Calculated properties

BiNbK$_{2}$O$_{6}$ (#146); MACE-MPA-0 (machine-learned potential) (remark: without LO-TO splitting); top zone-centre optical mode: 646 1/cm
CoAgF$_{3}$ (#167), start: r²SCAN; spin-polarised G₀W₀@r2SCAN (with PBEsol+U's spin-orbit coupling added); r2SCAN+G0W0 band gap with SOC: 3.17 eV; conduction band edge spin splitting (r2SCAN+G0W0 with SOC): 0.00 eV; spin-orbit-corrected offset of the lowest empty d level above E$_{C}$ in single-shot GW starting from r2SCAN: 2.31 eV